Q: What does r²SCAN give for Ba7Sr9(O2)16 (P1)?
A: The ΔH_f is -2.1 eV/atom.

Q: What does r2SCAN+D3(BJ)-ATM give for VZn3 (P6_3/mmc)?
A: The ΔH_f is 0.0 eV/atom.

Q: What does GGA-PBEsol give for ScPd5As (P4/mmm)?
A: The bulk elastic modulus is 170 GPa.

Task: estimate the HSE result for P substituting for Si paired with C substituting for Si in β-trisilicon tetranitride.
Answer: (0/+) CTL above the VBM 3.06 eV, (0/+) CTL below the CBM 2.71 eV, (-/0) CTL above the VBM 3.82 eV, (-/0) CTL below the CBM 1.96 eV, (3-/-) CTL above the VBM 4.58 eV and (3-/-) CTL below the CBM 1.20 eV

Task: estimate the r2SCAN+rVV10 result for I41/amd Sn(100) on Fm-3m Li2O(111).
Answer: shortest distance across the interface 3.20 Å and dipole potential step across the interface 1.36 eV

Task: estimate the r2SCAN+rVV10 with HSE06 band edges result for Sb on Te's site in Ta6O13(TeO3)2 (P63/m) (in the growth that favours it most).
Answer: energy of defect formation with the Fermi level at the gap centre 0.97 eV

Q: What does r²SCAN give for RhCuAg4 (Pmmm)?
A: The wavenumber of the lowest-lying optical phonon at the Brillouin zone centre (negative if imaginary) is 51.66 1/cm.

Task: estimate the HSE06 with spin–orbit coupling result for p-type transport in thorium chloride (I4_1/a).
Answer: peak thermoelectric power factor per relaxation time at 300 K 4.6 ×10¹⁰ W/(m K² s), peak thermoelectric power factor per relaxation time at 600 K 12 ×10¹⁰ W/(m K² s) and peak thermoelectric power factor per relaxation time at 900 K 19 ×10¹⁰ W/(m K² s)